Simulation summary

CaLaIr4 (F-43m)
functional: DFT (r2SCAN)
volume of the unit cell (24 atoms): 443.8 Å³

Al₂Cu₃Co₃ (Amm2)
functional: DFT-PBEsol
unit-cell volume (16 atoms): 181.1 Å³